Simulation summary

According to rVV10, MnNi$_{2}$O$_{6}$ (space group P$\bar{3}$1m, no. 162) has a cell volume V of 92.22 Å³ and a number of formula units Z of 1.